Computed values

* ScTi5N4 (space group C2/m): r²SCAN interband imaginary permittivity ε″ at 3 eV 12, interband imaginary permittivity ε″ at 5 eV 8.4
* MgHfAgIn (space group P4mm): r²SCAN interband imaginary permittivity ε″ at 0.5 eV 41, interband imaginary permittivity ε″ at 0.75 eV 34, interband imaginary permittivity ε″ at 1 eV 37, interband imaginary permittivity ε″ at 1.25 eV 30, interband imaginary permittivity ε″ at 1.5 eV 28, interband imaginary permittivity ε″ at 2 eV 25
* SrTiPt2Zn (space group I-4m2): r²SCAN interband imaginary permittivity ε″ at 3 eV 15, interband imaginary permittivity ε″ at 5 eV 7.4
* Sc₄Ru₃Ag (space group R3̄m): r²SCAN interband imaginary permittivity ε″ at 0.5 eV 100, interband imaginary permittivity ε″ at 0.75 eV 42, interband imaginary permittivity ε″ at 1 eV 32, interband imaginary permittivity ε″ at 1.25 eV 23, interband imaginary permittivity ε″ at 1.5 eV 15, interband imaginary permittivity ε″ at 2 eV 12
* Cu₂Si (space group Immm): r²SCAN interband imaginary permittivity ε″ at 3 eV 11, interband imaginary permittivity ε″ at 5 eV 8.3
* Ag₃Se₂ (space group C2/m): r²SCAN interband imaginary permittivity ε″ at 0.5 eV 44, interband imaginary permittivity ε″ at 0.75 eV 29, interband imaginary permittivity ε″ at 1 eV 11, interband imaginary permittivity ε″ at 1.25 eV 6.2, interband imaginary permittivity ε″ at 1.5 eV 5.7, interband imaginary permittivity ε″ at 2 eV 7.0
* MgZr₂Ni (space group P4mm): r²SCAN interband imaginary permittivity ε″ at 3 eV 15, interband imaginary permittivity ε″ at 5 eV 6.2
* Y₂Rh₄Ga₃Al (space group P4̄m2): r²SCAN interband imaginary permittivity ε″ at 3 eV 9.8, interband imaginary permittivity ε″ at 5 eV 5.7
* Sn6AsTe3S2 (space group C2/m): r2SCAN+rVV10 interband imaginary permittivity ε″ at 3 eV 18, interband imaginary permittivity ε″ at 5 eV 4.0
* LaYNiCu (space group Amm2): r²SCAN interband imaginary permittivity ε″ at 0.5 eV 81, interband imaginary permittivity ε″ at 0.75 eV 57, interband imaginary permittivity ε″ at 1 eV 34, interband imaginary permittivity ε″ at 1.25 eV 22, interband imaginary permittivity ε″ at 1.5 eV 20, interband imaginary permittivity ε″ at 2 eV 17
* Pt₇Cu (space group Fm3̄m): r²SCAN interband imaginary permittivity ε″ at 0.5 eV 104, interband imaginary permittivity ε″ at 0.75 eV 66, interband imaginary permittivity ε″ at 1 eV 41, interband imaginary permittivity ε″ at 1.25 eV 31, interband imaginary permittivity ε″ at 1.5 eV 26, interband imaginary permittivity ε″ at 2 eV 20
* Ca₂La₂Ir (space group P4/mmm): r²SCAN interband imaginary permittivity ε″ at 0.5 eV 42, interband imaginary permittivity ε″ at 0.75 eV 32, interband imaginary permittivity ε″ at 1 eV 30, interband imaginary permittivity ε″ at 1.25 eV 26, interband imaginary permittivity ε″ at 1.5 eV 19, interband imaginary permittivity ε″ at 2 eV 16
* Sc₂Rh₅InSi₂ (space group P4/mbm): r²SCAN interband imaginary permittivity ε″ at 0.5 eV 50, interband imaginary permittivity ε″ at 0.75 eV 37, interband imaginary permittivity ε″ at 1 eV 30, interband imaginary permittivity ε″ at 1.25 eV 26, interband imaginary permittivity ε″ at 1.5 eV 20, interband imaginary permittivity ε″ at 2 eV 18
* ZrTi2Ga (space group P2/m): r²SCAN interband imaginary permittivity ε″ at 3 eV 19, interband imaginary permittivity ε″ at 5 eV 8.1
* CaPt₂Sn (space group P6₃/mmc): r²SCAN interband imaginary permittivity ε″ at 3 eV 9.0, interband imaginary permittivity ε″ at 5 eV 6.3
* Ca₃Pt₃Ga₈ (space group Immm): r²SCAN interband imaginary permittivity ε″ at 0.5 eV 46, interband imaginary permittivity ε″ at 0.75 eV 28, interband imaginary permittivity ε″ at 1 eV 26, interband imaginary permittivity ε″ at 1.25 eV 25, interband imaginary permittivity ε″ at 1.5 eV 25, interband imaginary permittivity ε″ at 2 eV 24